Simulation summary

MgLa2GeO6 (R-3), +3% strain applied along the [11-20] axis
functional: r2SCAN
c lattice constant: 13.26 angstrom
ρ_calc: 6.561 g/cm³
average nearest-neighbor distance ⟨dNN⟩: 2.023 angstrom
minimum first-shell coordination distance d_min of O: 1.887 angstrom
distance from oxygen to the furthest atom in its first coordination sphere: 2.083 angstrom
⟨ε⊥⟩: -0.704 %

ordered Ti0.25Zr0.75Pt (Pmmm)
functional: r2SCAN
remark: doubtful
c lattice constant: 9.598 angstrom

Zr2Pd2InP (I-42d), +2.25% equibiaxial strain in (100)
functional: r2SCAN
c lattice constant: 12.79 angstrom
ρ_calc: 7.387 g/cm³
average nearest-neighbor distance ⟨dNN⟩: 2.670 angstrom
minimum first-shell coordination distance d_min of Pd: 2.634 angstrom
distance from palladium to the furthest atom in its first coordination sphere: 2.781 angstrom
lattice strain Δd/d0 of the (100) planes: -2.321 %

NaLi2AuI4 (I-42m)
functional: r2SCAN
remark: doubtful: two programs disagree under PBEsol
c lattice constant: 13.07 angstrom

ordered In0.5Ga0.5N (P-4m2), +1% equibiaxial strain in (100)
functional: r2SCAN
c lattice constant: 4.846 angstrom
ρ_calc: 6.488 g/cm³
average nearest-neighbor distance ⟨dNN⟩: 2.027 angstrom
minimum first-shell coordination distance d_min of In: 2.152 angstrom
distance from indium to the furthest atom in its first coordination sphere: 2.156 angstrom
lattice strain Δd/d0 of the (100) planes: -0.648 %

zirconium ditelluride (R-3m), +1.2% strain applied along the [11-20] axis
functional: r²SCAN+D3(BJ)
c lattice constant: 20.86 angstrom
ρ_calc: 5.957 g/cm³
average nearest-neighbor distance ⟨dNN⟩: 2.901 angstrom
minimum first-shell coordination distance d_min of Te: 2.901 angstrom
distance from tellurium to the furthest atom in its first coordination sphere: 2.910 angstrom
⟨ε⊥⟩: -0.244 %
experimental value: unstrained ZrTe2 (P-3m1): density = 6.38 g/cm³

spinel GeCu2O4 (I41/amd)
functional: r2SCAN
remark: doubtful: two programs disagree under PBEsol
c lattice constant: 9.773 angstrom
experimental value: a = 5.593, c = 9.396 Å (hausmannite type, X-ray diffraction)

HfTi4MoSi4 (P4/m), -1.2% strain applied along the [110] axis
functional: r2SCAN
c lattice constant: 3.431 angstrom
ρ_calc: 6.283 g/cm³
average nearest-neighbor distance ⟨dNN⟩: 2.499 angstrom
minimum first-shell coordination distance d_min of Ti: 2.553 angstrom
distance from titanium to the furthest atom in its first coordination sphere: 2.696 angstrom
⟨ε⊥⟩: 0.386 %

TaAu (P4/nmm), +2.4% strain applied along the [100] axis
functional: r2SCAN
c lattice constant: 8.418 angstrom
ρ_calc: 17.70 g/cm³
average nearest-neighbor distance ⟨dNN⟩: 2.860 angstrom
minimum first-shell coordination distance d_min of Au: 2.860 angstrom
distance from gold to the furthest atom in its first coordination sphere: 2.996 angstrom
⟨ε⊥⟩: -0.823 %

ordered Ba1.5Sr0.5GeO3 (P-3m1), -1% equibiaxial strain in (10-10)
functional: HSE06
c lattice constant: 6.936 angstrom
ρ_calc: 5.531 g/cm³
average nearest-neighbor distance ⟨dNN⟩: 2.132 angstrom
minimum first-shell coordination distance d_min of O: 1.840 angstrom
distance from oxygen to the furthest atom in its first coordination sphere: 1.841 angstrom
lattice strain Δd/d0 of the (10-10) planes: 1.635 %